Calculations on ordered CdSn0.5Si0.5P2 (I-4) with r2SCAN yield a volume of 23.3 Å³ per atom.
With GFN1-xTB (tight binding), we obtain for ordered AlAs0.8Sb0.2 (R3m) a volume of 22.4 Å³ per atom.